DFT results

r²SCAN gives Sc₆Ir₂O [P2₁/c] a unit cell volume of 334.4 Å³, a number of formula units Z of 2 and a volume per atom of 18.58 Å³.
PET-MAD-S 1.6 (machine-learned potential) gives HfSe₂ [P4₂/nmc] a unit cell volume of 143.9 Å³ and a number of atoms in the cell of 6.
r²SCAN gives TiTaRe₂ [Pmmm] a unit cell volume (4 atoms) of 62.31 Å³.
HSE predicts that Ca2HfO4 [I4/mmm] has a unit cell volume of 196.9 Å³ and a number of atoms in the cell of 14.
r²SCAN+rVV10 gives CdSiP₂ [I4̄2d] a unit cell volume (16 atoms) of 336.8 Å³.
r²SCAN predicts that Sc₂Pt₆B [R3̄m] has a unit cell volume (hexagonal axes) of 411.2 Å³ and a number of formula units Z of 3.
PET-OMat-S (machine-learned potential) gives PtNi2Cu4 [R3m] a unit cell volume (hexagonal axes, Z = 3) of 256.5 Å³.
GFN1-xTB (tight binding) predicts that ZrS [P4/nmm] has a unit cell volume (Z = 2) of 80.29 Å³ and a volume per atom of 20.07 Å³.
r²SCAN+rVV10 gives Ca₄Tl₄S₄Br₃Cl [R3m] a unit cell volume (hexagonal axes, 48 atoms) of 1379 Å³ and a volume per atom of 28.73 Å³.
optB88-vdW predicts that perovskite NaMgF₃ [Pnma] has a unit cell volume of 227.6 Å³, a number of formula units Z of 4 and a volume per atom of 11.38 Å³.
r²SCAN gives CdSnO₂(OH)₂ [C2/m] a unit cell volume (16 atoms) of 179.5 Å³.
GGA-PBEsol gives LaCe₅IrSe₂ [Amm2] a unit cell volume (18 atoms) of 426.8 Å³.
r²SCAN+rVV10 gives Na3TaI2F6 [P-3] a unit cell volume (12 atoms) of 248.8 Å³.
rev-vdW-DF2 gives beta-Hg₂MoO₄ [P2₁/c] a unit cell volume (Z = 4) of 507.6 Å³.
SevenNet-l3i5 (machine-learned potential) gives InAlPSb [P-4m2] a unit cell volume of 225.5 Å³ and a number of formula units Z of 2.
DFT-LDA gives KLiO [F-43m] a unit cell volume of 181.2 Å³, a number of atoms in the cell of 12 and a volume per atom of 15.10 Å³.